{"compound": "BeAsBr", "space_group": "Cmcm, No. 63", "method": "r2SCAN meta-GGA", "r2SCAN gap without SOC [eV]": 1.62}
{"compound": "Na3LiWO5", "space_group": "P-1, No. 2", "method": "r2SCAN meta-GGA", "r2SCAN gap without SOC [eV]": 3.95}
{"compound": "InAsF6", "space_group": "R-3, No. 148", "method": "r2SCAN meta-GGA", "r2SCAN gap without SOC [eV]": 4.02}
{"compound": "RbK2NaH4", "space_group": "Cmcm, No. 63", "method": "r2SCAN meta-GGA", "r2SCAN gap without SOC [eV]": 3.73}